Compound; Space group; Case; Theory; Remark; Result
film of NaMgF3(001) on Ca2Ga2O5(010); -; -; r2SCAN+rVV10; -; "ideal work of separation 1.68 J m-2; shortest distance across the interface 1.94 Å; interface dipole barrier -0.527 eV"
Fm-3m NdSe(100) on Fm-3m LuS(100); -; -; r2SCAN+rVV10; -; "ideal work of separation 0.799 J m-2; shortest distance across the interface 2.85 Å; work function difference (film minus the substrate) 0.241 eV"
C8H16N2O4; No. 14; -; HSE06; -; "calculated smallest valence-to-conduction band separation at the same k-point 6.37 eV; calculated band gap with SOC 6.36 eV"
HfNd2Rb2S6; No. 12; -; r2SCAN+rVV10; -; "b-axis hole effective mass 0.62 m_0; hole effective mass along [100] 0.77 m_0; mh* (⊥ ab plane) 16 m_0"
HZO; No. 7; La_Hf–Y_Hf, ordered mixed crystal; HSE06; "the host may rearrange around La_Hf–Y_Hf(+2); the host may rearrange around La_Hf(+1); the host may rearrange around Y_Hf(+1)"; E_bind (La_Hf^{+} + Y_Hf^{+} ⇌ (La_Hf-Y_Hf)^{2+}, energy cost of separating the pair) 0.83 eV
tetragonal strontium stannate; No. 140; -; r2SCANh; -; magnetic moment 0.0 μ_B/atom
Nd2Te5; No. 63; -; r2SCAN+rVV10; -; "unscreened intraband plasma energy 5.53 eV; minimum Drude plasma frequency over polarization directions 0.11 eV; lowest plasmon frequency 2.22 eV; width of the transparency window above the plasmon 0.00 eV; solar absorptance at zero transmittance 46 %"
SbSiTe3; No. 148; gap: HSE06, wavelength: 589, thickness: 500; r2SCAN with spin-orbit coupling, by independent particles and with the shift to HSE06's gap; -; "polarization anisotropy of the absorption onset with spin-orbit coupling 0.04 eV; absorption coefficient at 589 nm with SOC 41.65 per μm; maximum theoretical photovoltaic efficiency of a 500 nm thick absorber layer including spin-orbit coupling 22.2 %; high-frequency dielectric constant in the independent-particle approximation with spin-orbit coupling 16.66"